DFT (PBE) predicts that Mn4Pt5 (space group I4/mmm) has a net moment of 0.00 μB per formula unit.
PBE0 gives rutile IrO2 a total spin moment of 0.25 μB/formula unit.
r2SCAN meta-GGA predicts that BaGe (space group Cmcm) has a magnetic moment per formula unit of 0.00 μB.
B3PW91 predicts that GdKSe2 (space group R-3m) (remark: other calculations of this phase find no net moment) has a total spin moment of 7.0 μB per formula unit.
r2SCAN meta-GGA gives Al2V4O9 (space group P-3c1) (remark: the magnetic order is undecided) a total magnetic moment per formula unit of 0.00 μB.
DFT (PBE) predicts that LaSb(BO3)2 (space group P-1) has a magnetic moment per formula unit of 0.00 μB.
r2SCAN meta-GGA predicts that Ag2Pt2O7 (space group Fd-3m) has a magnetic moment of 1.02 μB per formula unit.
r2SCAN meta-GGA gives Mg2TlGa (space group Fm-3m) a magnetic moment per formula unit of 0.00 μB.
r2SCAN meta-GGA gives CsRu2Si2 (space group I4/mmm) a net magnetic moment of 0.00 μB per formula unit.
N12 gives MgMnAl (space group Pmmm) (remark: another spin order may be lower) a total spin moment of 1.87 μB/formula unit.
vdW-DF-cx gives PbSbO2I (space group Cmmm) a total spin moment of 0.00 μB/formula unit.
r2SCAN meta-GGA gives Mg2Pd10H (space group Cmm2) a total magnetic moment of 0.00 μB per formula unit.
r2SCAN+D4 gives LiBiO2(OH)2 (space group Pm) a net moment of 0.00 μB/formula unit.
r2SCAN meta-GGA predicts that TaW3C4 (space group P-6m2) has a net magnetic moment of 0.00 μB per formula unit.
HSE06 hybrid DFT predicts that VTe2 (space group P-3m1) (remark: other calculations of this phase find no net moment) has a net magnetic moment of 1.54 μB/formula unit.
r2SCAN+rVV10 predicts that Ca4Bi9CdSbO30 (space group P3) has a magnetic moment of 0.00 μB per formula unit.